Simulation summary

Within r2SCAN, Mg5PdAu4 (P4/mmm) is found to have a hyperbolic bandwidth of 0.00 eV and a mean interband ε″ (800–2500 nm) of 30.